First-principles data

crystal	symmetry	functional	result
Ho2Be2GeO7	P-421m	r²SCAN	electron band mass 0.50 m0
Ni2RuIr	I-4m2	r²SCAN	bulk modulus K 298 GPa